Computed values

Crystal & Space group & Theory & Volume [Å³ per atom] \\
\hline
Al₂RuGa₃ & R-3m & LDA & 15.1 \\